| formula | symmetry | method | unit cell volume [Å³] | number of formula units Z |
|---|---|---|---|---|
| InAlY₂N₄ | Pmm2, #25 | DFT-PBEsol | 99.85 | 1 |